First-principles data

rhombohedral RbFeO3 (R-3m) / DFT-PBEsol / cell volume V (hexagonal axes, Z = 6): 407.2 Å³
vacancy-ordered double perovskite cesium hexachlorotitanate / PET-OMAD-S (machine-learned potential) / volume of the conventional unit cell: 1057 Å³ / number of formula units Z: 4
La4CuGa3 (P4/mmm) / DFT-r2SCAN / unit cell volume (Z = 1): 209.6 Å³
orthorhombic TaMoIr2Co4 (Cmmm) / DFT-PBEsol / unit cell volume: 199.5 Å³ / number of formula units Z: 2
Au9Sn (C2/m) / DFT-PBEsol / volume of the conventional unit cell: 351.3 Å³ / number of atoms in the cell: 20 / volume per atom: 17.57 Å³
cubic Cs2PoI6 (Fm-3m) / rev-vdW-DF2 / volume of the conventional unit cell: 1639 Å³ / number of atoms in the cell: 36 / volume per atom: 45.53 Å³
MgSnP2 (I-42d) / DFT-r2SCAN / volume of the conventional unit cell: 399.1 Å³ / number of formula units Z: 4
hexagonal ZnS (zinc sulphide) (P6_222) / rev-vdW-DF2 / unit cell volume (6 atoms): 108.8 Å³ / volume per atom: 18.14 Å³
monoclinic Mg3FeAl8Si10O36 (C2) / r2SCAN+U / volume of the unit cell (116 atoms): 1564 Å³
tetragonal TaRu2Sb (P4/mmm) / DFT-PBEsol / volume of the conventional unit cell (Z = 1): 63.74 Å³
tetragonal CsLi2TaS4 (I-42m) / PET-MAD-S 1.6 (machine-learned potential) / volume of the unit cell (Z = 2): 423.6 Å³
Na2TiO3 (Cc) / DFT-r2SCAN / cell volume (Z = 4): 352.8 Å³
rock-salt scandium mononitride / DFT-PBE / unit cell volume (Z = 4): 92.20 Å³
rhombohedral RbBiTe2 (R-3m) / r2SCAN+rVV10 / unit-cell volume (hexagonal axes, 12 atoms): 459.0 Å³ / volume per atom: 38.25 Å³
orthorhombic HfRhNiCu (Pmmm) / HSEsol / cell volume V (Z = 1): 53.90 Å³
Tl4HfTiO6 (Amm2) / DFT-HSE06 / cell volume: 1042 Å³ / number of formula units Z: 4
monoclinic Co5In2Ni (Cm) / DFT-PBEsol / cell volume: 209.6 Å³ / number of atoms in the cell: 16
tetragonal LiPN2 (I-42d) / HSE06+D3 / volume of the unit cell (16 atoms): 142.9 Å³ / volume per atom: 8.930 Å³
triclinic CoP4O11 (cobalt ultraphosphate) (P-1) / r2SCAN+U / unit-cell volume: 798.1 Å³ / number of formula units Z: 4
schiavinatoite (BNbO4) / MACE-MPA-0 (machine-learned potential) / unit cell volume (Z = 4): 220.6 Å³ / volume per atom: 9.193 Å³
orthorhombic Ir4PtCu (Amm2) / DFT-HSE06 / unit cell volume: 167.0 Å³ / number of atoms in the cell: 12
tetragonal Cu2GaBS4 (I-4) / rev-vdW-DF2 / cell volume V (16 atoms): 262.3 Å³
HfZrO4 (Pc) / DFT-PBEsol / volume of the conventional unit cell: 133.4 Å³ / number of atoms in the cell: 12 / volume per atom: 11.11 Å³
monoclinic CoNi3Ge2Si2 (Pm) / DFT-PBEsol / cell volume V (Z = 1): 101.0 Å³ / volume per atom: 12.62 Å³
monoclinic Sn6AlGa2N3 (C2/m) / DFT-r2SCAN / cell volume (Z = 2): 454.3 Å³
B2 ScRu (Pm-3m) / DFT-PBEsol / unit cell volume (2 atoms): 31.82 Å³ / volume per atom: 15.91 Å³
monoclinic Mg3Zn5Te8 (Pm) / DFT-r2SCAN / volume of the conventional unit cell (16 atoms): 486.9 Å³ / volume per atom: 30.43 Å³
InGaO3 (P61) / DFT-PBEsol / unit-cell volume: 474.3 Å³ / number of atoms in the cell: 30
cubic ZrPtIn (F-43m) / DFT-r2SCAN / unit-cell volume: 263.4 Å³ / number of formula units Z: 4 / volume per atom: 21.95 Å³
BaPt2Zn2 (I4/mmm) / DFT-HSE06 / conventional cell volume (10 atoms): 212.1 Å³ / volume per atom: 21.21 Å³
ScRh2In (P4/mmm) / DFT-r2SCAN / volume of the unit cell (Z = 1): 65.80 Å³
monoclinic GeN (P2_1/m) / DFT-r2SCAN / unit-cell volume: 1094 Å³ / number of formula units Z: 40